[r2SCAN meta-GGA] orthorhombic Eu2Ir3Ga9 (No. 63): Eu quadrupolar asymmetry parameter η_Q = 0.21
[r2SCAN meta-GGA] Ba2HoRuO6 (Fm-3m): O quadrupolar asymmetry parameter η_Q = 0.04, absolute value of the nuclear quadrupole coupling constant of oxygen = 3.22 MHz, highest O NQR frequency = 0.965 MHz
[r2SCAN meta-GGA] tetragonal Cu2PS4 (No. 121): S quadrupolar asymmetry parameter η_Q = 0.37, absolute value of the nuclear quadrupole coupling constant of sulfur = 27.3 MHz, highest S NQR frequency = 14.0 MHz
[r2SCAN meta-GGA] tetragonal Co2ZnGa (No. 139): Ga quadrupolar asymmetry parameter η_Q = 0.00, absolute value of the nuclear quadrupole coupling constant of gallium = 3.74 MHz, highest Ga NQR frequency = 1.87 MHz
[r2SCAN meta-GGA] trigonal SrAl2Sn2 (No. 164): Sn quadrupolar asymmetry parameter η_Q = 0.00
[r2SCAN meta-GGA] filled skutterudite BaRu4As12: As quadrupolar asymmetry parameter η_Q = 0.59, absolute value of the nuclear quadrupole coupling constant of arsenic = 100 MHz, highest As NQR frequency = 52.9 MHz
[r2SCAN meta-GGA] Rb2NaMg2H7 (I4/mmm): Mg quadrupolar asymmetry parameter η_Q = 0.00, absolute value of the nuclear quadrupole coupling constant of magnesium = 4.31 MHz, highest Mg NQR frequency = 1.29 MHz
[r2SCAN meta-GGA] CaMgAg4Al2 (R-3m): Al quadrupolar asymmetry parameter η_Q = 0.00, absolute value of the nuclear quadrupole coupling constant of aluminum = 5.06 MHz, highest Al NQR frequency = 1.52 MHz